CuAu-ordered GaSb0.5As0.5, (113) facet; r2SCAN+rVV10; E_surf: 0.78 J/m2
NaAsN2 [I-42d], (112) surface; r2SCAN+rVV10 (remark: may be polar); E_surf: 2.02 J/m2
Ti6ON2 [P-31m], (2-1-11) surface, ending in 3 Ti over ON2; r2SCAN; E_surf: 1.88 J/m2
CuNaS2 [Cccm], (010) facet; r2SCAN (remark: perhaps lowered by a distortion); E_surf: 0.21 J/m2
SnCd31Se24S8 [P1], (110) facet; r2SCAN; E_surf: 0.31 J/m2
Ni15Si24Bi [P3m1], (0001) facet, non-spin-polarized; r2SCAN; E_surf: 0.92 J/m2
Ir3Fe [I4/mmm], (101) facet, top layer a half layer of Fe, then Ir; r2SCAN; E_surf: 2.92 J/m2
Al8BeZn3O16 [P-4m2], (110) facet; r2SCAN; E_surf: 1.68 J/m2
Nb4GaB [Cmcm], (010) surface; r2SCAN; E_surf: 2.15 J/m2
SnTi12Pb7O32 [Cm], (001) facet; r2SCAN+rVV10; E_surf: 0.25 J/m2
GaZr3O [Cmcm], (131) facet; r2SCAN; E_surf: 1.78 J/m2
NdNaBr4 [P-1], (010) facet; r2SCAN+rVV10; E_surf: 0.24 J/m2
VCsN2 [C2/c], (100) facet; r2SCAN; E_surf: 0.30 J/m2
Ca3ZnO [Pm-3m], (211) surface; r2SCAN; E_surf: 0.80 J/m2
chalcopyrite ZnGeP2 [I-42d], (110) surface; r2SCAN+rVV10; E_surf: 1.04 J/m2
NbW2CoB3 [Cmcm], (001) surface; r2SCAN; E_surf: 3.45 J/m2